Computed values

| crystal | symmetry | method | remark | result |
|---|---|---|---|---|
| Mo2CrNi3Si3 | Pnma | DFT (r2SCAN) | - | total magnetic moment 0.00 μB/formula unit |
| antiperovskite ZnCo3N | - | DFT (r2SCAN) | - | magnetic moment 3.56 μB per formula unit |
| CuCs2Cl4 | Pnma, No. 62 | revTPSS | in its own antiferromagnetic order | total spin moment 0.00 μB per formula unit |
| Mn4Na3Ge4 | I-43m, No. 217 | DFT-PBE | another spin order may be lower | net magnetic moment 10.80 μB per formula unit |